hybrid DFT (HSE06) gives TlGe2Sb [I-42d] a volume of the unit cell of 480.5 Å³ and a number of formula units Z of 4.